Calculated properties

Ga2Te5 (digallium pentatelluride) (#87), temperature: 600, bands: hse06, doping: 19 / Boltzmann transport with scattering in proportion to the density of states (r2SCAN's bands fitted to HSE06's, with spin-orbit coupling) / thermopower at n = 10¹⁹ cm⁻³ and T = 600 K with a scattering rate proportional to the density of states: -274 μV/K / thermopower at 600 K for 10¹⁹ cm⁻³ hole doping with a scattering rate proportional to the density of states: 465 μV/K